Calculated properties

DFT-r2SCAN predicts that hexagonal Al1 C3 Hf4 (P6₃/mmc, no. 194) has a one-dimensional rms displacement of Hf atoms at 0 K of 0.026 Å, a one-dimensional rms displacement of Al atoms at 0 K of 0.060 Å and a one-dimensional rms displacement of C atoms at 0 K of 0.050 Å.
DFT-r2SCAN predicts that cubic Ag1 Au1 Sb1 (110) (F4̄3m, no. 216) (film thickness 9.1 Å) has a surface energy per unit area of 0.53 J/m^2.
r2SCAN+rVV10 predicts that F-43m AlAs(100) on F-43m BeTe(100), fit 2 has a min. cross-interface atomic distance of 2.25 Å.
DFT-r2SCAN gives trigonal O6 Pb1 Sn1 W1 (P3̄1c, no. 163) an E_hull of 108 meV per atom, a cohesion energy of 5.36 eV/atom, a volumetric mass density of 7.68 g/cm3 and an energy of formation including the spin-orbit interaction of -1.856 eV/atom.
DFT-r2SCAN gives orthorhombic Cu2 Pu1 (Imma, no. 74) an elastic stiffness constant C11 of 154 GPa, an elastic stiffness constant C12 of 51.3 GPa, an elastic stiffness constant C13 of 74.7 GPa, an elastic stiffness constant C22 of 98.7 GPa, an elastic stiffness constant C23 of 65.3 GPa and an elastic stiffness constant C33 of 132 GPa.
DFT-r2SCAN gives hexagonal C1 Cr1 Ti1 (0001) (P6̄2m, no. 189) (Cr₃C₂ termination above Ti₃C) an E_vac − E_F of 3.60 eV.
DFT-r2SCAN predicts that monoclinic Ag1 Nb3 O8 (C2/c, no. 15) has a lattice parameter along the a axis of 9.727 Å, a unit cell dimension b of 11.96 Å, a c-axis length of 5.179 Å, a volumetric mass density of 5.673 g/cm3, an average nearest-neighbour interatomic distance of 1.913 Å and an interaxial angle β in the conventional cell of 90.91 °.
r2SCAN+U gives cubic Laves phase EuRh₂ an energy width of the spin-wave spectrum of 27 meV.
DFT-r2SCAN predicts that orthorhombic Ga4 Pd3 Y2 (Cmce, no. 64) has an optical dielectric constant (real part, 633 nm) of -9.2 and an imaginary part of the relative permittivity at 633 nm of 13.
MS1 gives cubic In1 O1 Sc3 (Pm3̄m, no. 221) a density of states within about 0.2 eV of the Fermi energy of 0.718 states/eV per atom.
DFT-r2SCAN gives Na2Mo3Te3O16 (C2) a hole eff. mass (4° from bc-plane normal) of 0.90 m0, a hole eff. mass (4° from c) of 2.0 m0 and a hole effective mass along b of 8.7 m0.
r2SCAN+U gives monoclinic Cr3 K1 O8 (C2/m, no. 12) a Cr–O nearest-neighbor distance of 1.60 Å and a K–O nearest-neighbor distance of 2.78 Å.